Simulation summary

At the r2SCAN meta-GGA level, a-Al24.1Si15.4O47.1N13.3 (remark: a learned potential made the glass) shows a static dielectric constant of 7.750. At the r2SCAN meta-GGA level, a-GeSiTeSe (atomic ratio Ge:Si:Te:Se = 6:28:19:47) (remark: a learned potential made the glass) shows a static dielectric constant of 7.346. At the r2SCAN meta-GGA level, a-GeTeSe (atomic ratio Ge:Te:Se = 50:23:27) (remark: a learned potential made the glass) shows a static dielectric constant of 27.716. At the r2SCAN meta-GGA level, a-Si21.7Al15.4B4.6O28N30.3 (remark: a learned potential made the glass) shows a static dielectric constant of 8.062. At the r2SCAN meta-GGA level, amorphous Zn52Sn37W11 oxide (remark: a learned potential made the glass) shows a static dielectric constant of 16.049. According to r²SCAN+rVV10, a-SbTeS (atomic ratio Sb:Te:S = 24:26:50) (remark: a learned potential made the glass) has a static dielectric constant of 30.1. At the r2SCAN meta-GGA level, a-In29.9Ge5.8Al3.1O61.2 (remark: a learned potential made the glass) shows a static dielectric constant of 14.088. According to r2SCAN meta-GGA, a-Si31P2O67 (remark: a learned potential made the glass) has a static dielectric constant of 3.867. According to r2SCAN meta-GGA, a-GeSbSeS (atomic ratio Ge:Sb:Se:S = 41:7:28:24) (remark: a learned potential made the glass) has a static dielectric constant of 18.794. At the r2SCAN meta-GGA level, a-Zr23.3La12O64.7 (remark: a learned potential made the glass) shows a static dielectric constant of 24.322. According to r2SCAN meta-GGA, a-Hf17.2Nb12.5Zr1.6O68.8 (remark: a learned potential made the glass) has a static dielectric constant of 22.610. According to r2SCAN meta-GGA, amorphous Si44Al23B19Ti14 oxide (remark: a learned potential made the glass) has a static dielectric constant of 5.527.